Calculations on Ga₂MgN₄Si (No. 121) with r2SCAN yield a volume per atom of 10.9 Å³ per atom.
Calculations on the (1 0 0) surface of Mo₂W₅ (No. 69) (7.9 Å film) with PBE yield an electronic DOS in a window of about ±0.2 eV centered on the Fermi energy of 0.952 states/eV per atom.